r2SCAN meta-GGA predicts that tetragonal SrPd4SbAs2 in P4/mmm has a Re(ε) at 633 nm of -2.4 and an ε_2 at 633 nm of 10. r2SCAN meta-GGA predicts that PtCu2Au in P4/mmm has an interband part of Im ε(ω) at a photon energy of 3 eV of 9.9 and an interband part of Im ε(ω) at a photon energy of 5 eV of 5.5. r²SCAN+rVV10 predicts that orthorhombic C6HCl6N in Pbcm has a m_e*[010] of 1.9 mₑ, an a-axis electron effective mass of 20 mₑ and an effective mass of electrons along the crystallographic c axis of 21 mₑ. r²SCAN+rVV10 predicts that monoclinic C12H8N2O4S in C2/c has an effective mass of electrons of 3.30 mₑ.